DFT results

| crystal | symmetry | functional | result |
|---|---|---|---|
| Hf₃NiRhAuAl₃ | P-6 | r2SCAN | unit cell volume (9 atoms) 151.5 Å³ |
| CaCu2Zn2 | I4/mmm | PBEsol | unit cell volume (Z = 2) 168.5 Å³ |
| paraelectric SbSI | Pnma | rev-vdW-DF2 | unit cell volume (Z = 4) 358.8 Å³ |
| Hf₄BN₂ | R-3m | r2SCAN | unit cell volume (hexagonal axes, 21 atoms) 293.6 Å³ |
| AgF2 | Cmce | rVV10 | unit cell volume 173.3 Å³; number of formula units Z 4 |
| Sc₂TaVO₈ | I-4 | PBEsol | unit cell volume (Z = 2) 253.0 Å³ |
| AgBiV₄O₁₂ | P-1 | PBE+U | unit cell volume (18 atoms) 277.3 Å³ |
| Bi₃MnO₇ | Pm | r²SCAN+U | unit cell volume 305.4 Å³; number of formula units Z 2 |
| BaPb₂Nb₂O₈ | R3m | PBEsol | unit cell volume (hexagonal axes) 647.4 Å³; number of formula units Z 3; volume per atom 16.60 Å³ |
| ErMoB₃ | P2₁/m | r2SCAN | unit cell volume 112.9 Å³; number of formula units Z 2 |
| PdNi2InSb | P3m1 | LDA | unit cell volume (Z = 1) 78.40 Å³ |
| Mg₇Co₂O₉ | C2/m | HSE06 | unit cell volume 336.2 Å³; number of formula units Z 2; volume per atom 9.340 Å³ |
| TaAsTe | Immm | r2SCAN | unit cell volume (Z = 4) 254.5 Å³ |
| TiV₅W₂ | I4/mmm | r²SCAN+rVV10 | unit cell volume (16 atoms) 226.9 Å³ |
| Co8Fe4GaSi3 | Pm-3m | SevenNet-0 (machine-learned potential) | unit cell volume 180.6 Å³; number of formula units Z 1; volume per atom 11.28 Å³ |
| NaHoO₂ | R-3m | PBEsol | unit cell volume (hexagonal axes, Z = 3) 161.8 Å³; volume per atom 13.48 Å³ |
| InGaSTe₂ | Cc | PET-OMat-S (machine-learned potential) | unit cell volume (Z = 4) 659.5 Å³; volume per atom 32.97 Å³ |
| Mg(OH)2 | C2 | r²SCAN+rVV10 | unit cell volume (Z = 6) 238.8 Å³ |
| AgRh₂Ir₃Sb₄Se₈ | P-3 | r²SCAN+rVV10 | unit cell volume (36 atoms) 720.4 Å³; volume per atom 20.01 Å³ |
| LiCoF₆ | P-1 | r²SCAN+U | unit cell volume (Z = 1) 88.16 Å³ |
| LiCa₂La₃Co₃Cu₃ | C2 | HSE06 | unit cell volume (24 atoms) 529.8 Å³ |
| ordered In₀.₂Al₀.₈P | I-4 | HISS+SOC | unit cell volume 423.4 Å³; number of atoms in the cell 20 |
| W4SeTe7 | Pm | PBE+D3(BJ) | unit cell volume 287.8 Å³; number of formula units Z 1; volume per atom 23.99 Å³ |
| LiCeBe2H8 | P-3 | r2SCAN | unit cell volume 114.0 Å³; number of atoms in the cell 12 |